Formula & Symmetry & Functional & Result \\
\hline
CuAl2Se4 & I-42m & DFT-r2SCAN & nearest neighbours (Al–Se) 2.40 Å; nearest neighbours (Cu–Se) 2.42 Å \\
Pt3AuB & C2/m & DFT-r2SCAN & nearest neighbours (Pt–B) 2.16 Å; nearest neighbours (Pt–Au) 2.80 Å \\
intermetallic La$_8$Cu$_2$In & C2/m & DFT-r2SCAN & nearest neighbours (La–Cu) 2.83 Å; nearest neighbours (La–In) 3.39 Å \\
Zr$_3$Ti$_3$Ge$_2$P & P-62m & DFT-r2SCAN & nearest neighbours (Ti–P) 2.51 Å; nearest neighbours (Ti–Ge) 2.71 Å; nearest neighbours (Zr–P) 2.79 Å \\
Y$_4$SiAs$_2$Se & I-4m2 & DFT-r2SCAN & nearest neighbours (Y–As) 2.87 Å; nearest neighbours (Y–Si) 2.90 Å; nearest neighbours (Y–Se) 2.91 Å \\
praseodymium nickel silicide (PrNi$_2$Si$_2$) & I4/mmm & DFT-r2SCAN & nearest neighbours (Ni–Si) 2.32 Å; nearest neighbours (Pr–Si) 3.14 Å \\
Ti3Mn2RuSi3 & Amm2 & DFT-r2SCAN & nearest neighbours (Mn–Si) 2.30 Å; nearest neighbours (Ru–Si) 2.35 Å; nearest neighbours (Ti–Si) 2.52 Å \\
ordered Hg$_{0.2}$Cd$_{0.8}$S & R3m & r²SCAN+rVV10 & nearest neighbours (Cd–S) 2.53 Å; nearest neighbours (Hg–S) 2.55 Å \\
titanium cobalt boride (Ti$_2$Co$_6$B) & Fm-3m & DFT-r2SCAN & nearest neighbours (Co–B) 1.91 Å; nearest neighbours (Ti–Co) 2.58 Å \\
silica (SiO$_2$) & P2$_1$2$_1$2$_1$ & DFT-r2SCAN & nearest neighbours (Si–O) 1.60 Å \\
copper manganese gold oxide (CuMnAu$_2$O$_6$) & C2/c & r²SCAN+U & nearest neighbours (Cu–O) 1.84 Å; nearest neighbours (Mn–O) 1.91 Å; nearest neighbours (Au–O) 1.93 Å \\
calcium yttrium selenide (CaYSe$_2$) & P4/mmm & DFT-r2SCAN & nearest neighbours (Ca–Se) 2.91 Å; nearest neighbours (Y–Se) 2.91 Å \\
intermetallic MnCu$_5$In$_2$ & P4/mmm & DFT-r2SCAN & nearest neighbours (Cu–Cu) 2.63 Å; nearest neighbours (Cu–In) 2.63 Å; nearest neighbours (Mn–Cu) 2.67 Å \\
silver manganese bromide (Ag$_5$MnBr$_{12}$) & C2/m & r²SCAN+rVV10 & nearest neighbours (Mn–Br) 2.45 Å; nearest neighbours (Ag–Br) 2.58 Å \\
lanthanum nickel indium boride (La$_4$Ni$_2$InB$_6$) & R-3m & DFT-r2SCAN & nearest neighbours (B–B) 1.79 Å; nearest neighbours (Ni–B) 2.12 Å; nearest neighbours (La–B) 2.82 Å; nearest neighbours (Ni–In) 2.98 Å \\
ordered CoAs$_{0.25}$P$_{0.75}$ & Pm & DFT-r2SCAN & nearest neighbours (Co–P) 2.17 Å; nearest neighbours (Co–As) 2.29 Å \\
GeNbTe & P4/nmm & r²SCAN+rVV10 & nearest neighbours (Ge–Ge) 2.56 Å; nearest neighbours (Ge–Nb) 2.70 Å; nearest neighbours (Nb–Te) 2.90 Å \\
Ag$_4$Br$_5$F$_2$ & C2/m & r²SCAN+rVV10 & nearest neighbours (Ag–F) 2.29 Å; nearest neighbours (Ag–Br) 2.59 Å \\
intermetallic NaCePd$_2$In$_4$ & Amm2 & DFT-r2SCAN & nearest neighbours (Pd–In) 2.74 Å; nearest neighbours (Na–Pd) 2.86 Å; nearest neighbours (Ce–Pd) 2.87 Å \\
CaScPt2Zn & I-4m2 & DFT-r2SCAN & nearest neighbours (Pt–Pt) 2.63 Å; nearest neighbours (Pt–Zn) 2.65 Å; nearest neighbours (Sc–Pt) 2.65 Å; nearest neighbours (Ca–Pt) 3.18 Å \\
thallium silver strontium chloride (TlAg$_2$SrCl$_8$) & P2/m & r²SCAN+rVV10 & nearest neighbours (Ag–Cl) 2.58 Å; nearest neighbours (Tl–Cl) 2.58 Å; nearest neighbours (Sr–Cl) 2.86 Å \\
molybdenum chromium carbide (Mo$_2$Cr$_{21}$C$_6$) & Fm-3m & DFT-r2SCAN & nearest neighbours (Cr–C) 2.12 Å; nearest neighbours (Cr–Cr) 2.41 Å; nearest neighbours (Mo–Cr) 2.48 Å \\
CaAgSbTe$_3$ & P2$_1$/m & r²SCAN+rVV10 & nearest neighbours (Ag–Ag) 2.82 Å; nearest neighbours (Ag–Te) 2.88 Å; nearest neighbours (Sb–Te) 2.97 Å; nearest neighbours (Ca–Te) 3.22 Å \\
ordered Mg$_{0.5}$Hg$_{0.5}$S & P-4m2 & DFT-r2SCAN & nearest neighbours (Mg–S) 2.45 Å; nearest neighbours (Hg–S) 2.56 Å \\